Simulation summary

- Ta3PbC2S2 in P63/mmc: r2SCAN unit cell volume 255.4 Å³, number of formula units Z 2, volume per atom 15.96 Å³
- Ba2PmInS5 in Cmc21: r2SCAN+rVV10 unit cell volume (36 atoms) 973.4 Å³
- Rb6O2Se in C2/m: r2SCAN+rVV10 unit cell volume 664.4 Å³, number of atoms in the cell 18, volume per atom 36.91 Å³
- Pb2GeSn in R-3m: rev-vdW-DF2 unit cell volume (hexagonal axes) 885.3 Å³, number of formula units Z 6
- SnCN2 in R-3m: PBEsol unit cell volume (hexagonal axes, Z = 3) 190.5 Å³
- rock-salt PbS: LDA unit cell volume (8 atoms) 199.8 Å³, volume per atom 24.98 Å³
- Ag2WSe4 in I-42m: r2SCAN+rVV10 unit cell volume (14 atoms) 372.4 Å³
- BaSe in R3m: r2SCAN unit cell volume (hexagonal axes) 439.7 Å³, number of atoms in the cell 12
- CuHgSI in Pna2_1: PET-MAD-S 1.6 (machine-learned potential) unit cell volume 423.9 Å³, number of formula units Z 4
- YBi3O6 in Ia-3: r2SCAN unit cell volume (Z = 8) 1321 Å³, volume per atom 16.51 Å³
- CsRb4CuSb2 in R-3m: optB88-vdW unit cell volume (hexagonal axes, 24 atoms) 947.6 Å³, volume per atom 39.48 Å³
- Pb2MgWO6 in Pnma: r2SCAN+rVV10 unit cell volume (Z = 4) 513.6 Å³
- Ti2W in Cmcm: HSE06 unit cell volume (Z = 4) 197.2 Å³
- Cu2ZnIn2Se4S in Cm: HSE12s+SOC unit cell volume 477.6 Å³, number of atoms in the cell 20
- Ta12Sn3Au in Fm-3: SG4 unit cell volume 1155 Å³, number of atoms in the cell 64
- α-MgCl2: MACE-MPA-0+D3(BJ) (machine-learned potential) unit cell volume (hexagonal axes, 9 atoms) 197.0 Å³
- Nb5VN3 in Cm: r2SCAN unit cell volume 233.6 Å³, number of formula units Z 2
- MnFe2SiN4 in Pmn2_1: r2SCAN unit cell volume 175.7 Å³, number of atoms in the cell 16, volume per atom 10.98 Å³
- TaVFe2P2 in Pmn21: PET-OMat-S (machine-learned potential) unit cell volume (Z = 2) 145.4 Å³
- Rb2SnBr5Cl in I4mm: vdW-DF3-opt2 unit cell volume (18 atoms) 579.2 Å³
- InGeSbI6 in P312: vdW-DF2 unit cell volume (9 atoms) 408.7 Å³, volume per atom 45.42 Å³
- Ga in Cmce: PET-MAD-S 1.6 (machine-learned potential) unit cell volume 153.4 Å³, number of atoms in the cell 8
- Nb5Cu in P4/mmm: HSE06 unit cell volume 101.2 Å³, number of atoms in the cell 6
- Na2CdZn3AlGaTe8 in P1: LDA unit cell volume 490.4 Å³, number of formula units Z 1, volume per atom 30.65 Å³